Calculated properties

r2SCAN+rVV10 gives Bi2O2(C4O4) in No. 12 a cell volume V of 325.0 Å³, a number of formula units Z of 2 and a volume per atom of 13.54 Å³. MS-B86bl gives Hf2InN in R3m a cell volume V (hexagonal axes) of 199.9 Å³, a number of atoms in the cell of 12 and a volume per atom of 16.65 Å³.